1. tetragonal ZnCoMn₂ (P4mm): DFT-r2SCAN unit cell volume 52.12 Å³, number of atoms in the cell 4